DFT results

CaLaPd2As2 (No. 164) by DFT (LDA) → DOS near E_F (about ±0.2 eV) 0.325 states/eV per atom
V2Ni3 (No. 63) by hybrid DFT (HSE06) → DOS near E_F (about ±0.2 eV) 0.333 states/eV per atom, degree of spin polarisation around E_F 19.34 %, maximum site-projected spin moment 0.942 μ_B
vanadium aluminum carbide, (11-20) thin film, ~7 Å thick, indexed on the ordered crystal's axes, outermost Al replaced by Sn by DFT (LDA) → DOS near E_F (about ±0.2 eV) 0.770 states/eV per atom
rock salt hafnium carbide, +3% equibiaxial strain in (111), other strain components zero by DFT-PBEsol → DOS near E_F (about ±0.2 eV) 0.150 states/eV per atom, energy relative to the unstrained structure 39.60 meV per atom, mean in-plane stress (negative in compression) 16.25 GPa
LaPb2 (Cmmm) by DFT-PBEsol → DOS near E_F (about ±0.2 eV) 0.545 states/eV per atom
TiTaIrNi5 (Pmm2) by HSE12 (remark: doubtful) → DOS near E_F (about ±0.2 eV) 0.190 states/eV per atom
Ni2CuSn (No. 225), +1.5% shear deformation between [110] and [001] by hybrid DFT (HSE06) → DOS near E_F (about ±0.2 eV) 0.369 states/eV per atom, average v_F 9.090 10⁵ m/s, energy relative to the unstrained structure 0.887 meV per atom, τ_shear 1.468 GPa
Ti2In3(110) slab (No. 83), 9.5-Å-thick slab by r2SCAN+SOC → DOS near E_F (about ±0.2 eV) 0.887 states/eV per atom
V2MoSn (No. 40) by DFT-PBEsol → DOS near E_F (about ±0.2 eV) 0.644 states/eV per atom
Zr3Ir2Cu (No. 65), under uniaxial strain of -1.5% in the [001] direction by DFT-PBEsol → DOS near E_F (about ±0.2 eV) 0.653 states/eV per atom, uniaxial stress (tension positive) -1.990 GPa
TiIr7 (No. 225), under biaxial strain of -1% in the (001) plane by HISS+SOC → DOS near E_F (about ±0.2 eV) 0.602 states/eV per atom, energy relative to the unstrained structure 6.024 meV per atom, mean in-plane stress (negative in compression) -7.146 GPa
AuAg2Sn (No. 123) by DFT (LDA) → DOS near E_F (about ±0.2 eV) 0.293 states/eV per atom, average v_F 11.29 10⁵ m/s
hcp Ca (P63/mmc) by DFT-PBEsol (remark: doubtful) → DOS near E_F (about ±0.2 eV) 1.256 states/eV per atom
Ti3STe5 (No. 156) by SCAN+rVV10 → DOS near E_F (about ±0.2 eV) 0.423 states/eV per atom
SrAg4Zn (No. 187), under biaxial strain of +3% in the (0001) plane by r2SCAN+SOC → DOS near E_F (about ±0.2 eV) 0.394 states/eV per atom, energy relative to the unstrained structure 10.81 meV per atom, mean in-plane stress (negative in compression) 2.554 GPa
WNb3Si3Ge (No. 6) by DFT (LDA) → DOS near E_F (about ±0.2 eV) 0.489 states/eV per atom